Computed values

K3Pr2YS6 (C2/m)
functional: r2SCAN+SOC
remark: doubtful: it includes the strain energy of another functional's geometry
ΔH_mix relative to KPrS2 (R-3m) and KYS2 (R-3m): 3.142 meV atom⁻¹